Computed values

Compound & Space group & Theory & Result \\
\hline
monoclinic SrAg3In6 & P21/m, #11 & r2SCAN & unit cell volume (Z = 2) 480.0 Å³ \\
orthorhombic Ca3ZrTiRuO9 & Amm2, #38 & r2SCAN & unit cell volume (30 atoms) 370.0 Å³ \\
hexagonal SrCuAs & P63/mmc, #194 & PBEsol+D3(BJ) & unit cell volume 124.3 Å³; number of formula units Z 2 \\
orthorhombic NbNi3 & Fmmm, #69 & r2SCAN & unit cell volume (Z = 4) 192.9 Å³ \\
monoclinic LiAgTaNbO6 & C2, #5 & PBE & unit cell volume (Z = 2) 269.3 Å³ \\
SrAu12 & I4/mmm & r2SCAN & unit cell volume (26 atoms) 504.9 Å³ \\
Cu2ZnSiO4 & C2/m & r2SCAN & unit cell volume (16 atoms) 165.4 Å³; volume per atom 10.34 Å³ \\
orthorhombic ZrPd2 & Fddd, #70 & PBEsol & unit cell volume (Z = 8) 399.3 Å³ \\
trigonal RuCu2Ag & P3m1, #156 & r2SCAN & unit cell volume 54.37 Å³; number of formula units Z 1 \\
orthorhombic Ta2NbVS8 & Pmm2, #25 & HSE06+D3(BJ) & unit cell volume 217.1 Å³; number of atoms in the cell 12 \\
trigonal Hg2PdCu3 & P-3m1, #164 & r2SCAN & unit cell volume 90.25 Å³; number of formula units Z 1 \\
tetragonal MgSe & I-4m2, #119 & HSE06 & unit cell volume 105.5 Å³; number of atoms in the cell 4 \\
tetragonal NaBiS2 & I41/amd, #141 & r2SCAN & unit cell volume 373.2 Å³; number of formula units Z 4 \\
cubic Ta3RuSn2C & Fd-3m, #227 & PBEsol & unit cell volume 1761 Å³; number of formula units Z 16; volume per atom 15.72 Å³ \\
orthorhombic Fe4Co3Ni & Cmmm, #65 & PBE & unit cell volume 183.8 Å³; number of atoms in the cell 16 \\
trigonal La3AlGa4SnO14 & P3, #143 & MACE-MPA-0 (machine-learned potential) & unit cell volume 312.2 Å³; number of atoms in the cell 23 \\